Computed values

| compound | space group | case | method | result | experimental value |
|---|---|---|---|---|---|
| ZnHgSeTe | P3m1, no. 156 | - | PET-MAD-S 1.6 (machine-learned potential) | minimum optical phonon frequency ω_min at the Γ point (imaginary modes negative) 16.24 cm-1 | - |
| Sc₂TiO₅ | Cmc2₁, no. 36 | - | r2SCAN | theoretical density 3.62 g cm⁻³; atomization energy per atom 7.03 eV/atom | - |
| ZnBeSi₂N₄ | I4̄, no. 82 | Al_Be defect, in the growth limit that most favours this defect | r2SCAN with HSE06 band edges | E_form (EF at midgap) -0.41 eV | - |
| YNb₀.₉Ta₀.₁O₄ | C2/c, no. 15 | random substitutional alloy | HSE06 | conduction band edge near k = (0, 0.85, 0) relative to the VBM 5.28 eV; conduction band edge near k = (0.01, 0.11, 0.35) relative to the VBM 5.31 eV; conduction band edge near k = (0.77, 0, −0.37) relative to the VBM 5.49 eV; conduction band edge near k = (0.21, 1, −0.29) relative to the VBM 5.59 eV | - |
| t-selenium | - | +2% [0001] uniaxial strain | rVV10 | minimum optical phonon frequency ω_min at the Γ point (imaginary modes negative) 112.1 cm-1; directionally averaged lattice thermal conductivity κL at 300 K 2.803 W/m-K; lattice contribution to the thermal conductivity normal to the c axis at 300 K 1.643 W/m-K; lattice thermal conductivity κL along c at 300 K 5.123 W/m-K; mean phonon thermal conductivity κph at 300 K, excluding phonon-isotope scattering 2.868 W/m-K | unstrained Se (A8, P3121): thermal conductivity 4.52 W/(m K) (along c); unstrained Se (gray (trigonal), P3121): thermal conductivity 1.31 W/(m K) (in the basal plane, 298 K); unstrained Se (hexagonal, P3121): thermal conductivity 0.02 W/(cm K), or 2 W/(m K) (300 K) |
| La₂ZnPtO₆ | P2₁/c, no. 14 | - | PBEsol | atomic volume 12.5 Å3/atom | - |
| Sr₃La₄O₉ | R3, no. 146 | - | r2SCAN | Froehlich coupling parameter of the electron polaron 3.37; Eb (electron polaron) 165 meV; electron polaron mass 1.3 m₀; average longitudinal optical (LO) phonon energy 47 meV | - |
| CdP₂ (cadmium diphosphide) | Pna2₁, no. 33 | under biaxial strain of -2.4% in the (001) plane | PBEsol | minimum optical phonon frequency ω_min at the Γ point (imaginary modes negative) 55.58 cm-1 | - |
| Sr₂Sn | Pnma, no. 62 | (001)-oriented surface | r2SCAN | surface energy γ 0.57 J/m2 | - |
| ordered SnTe₀.₅Se₁.₅ | Pmn2₁, no. 31 | - | r2SCAN+rVV10 | B0 31 GPa | - |
| Cs₆O₂BrCl | R3, no. 146 | - | r2SCAN+rVV10 | electron band mass 0.39 m₀ | - |
| Cs3AgCa2Cl9 | P-3m1 | - | r2SCAN+rVV10 | minimum silver–chlorine bond distance d_min 2.58 Å; minimum calcium–chlorine bond distance d_min 2.67 Å; minimum cesium–chlorine bond distance d_min 3.70 Å | - |